compound & symmetry & system & functional & binding energy from the Fermi level [eV] & binding energy shift [eV] & initial state part of the shift [eV] & screening part of the shift [eV] \\
\hline
Pd4Pt5Cu2 & #12 & Cu 2p XPS peak, reference: copper, in space group 225 & r²SCAN & 931.77 & -0.93 & -0.95 & 0.02 \\
ZrTi7N8 & #225 & Zr 3d XPS peak, reference: zirconium, in space group 194 & r²SCAN & 179.41 & 0.61 & 0.15 & 0.46 \\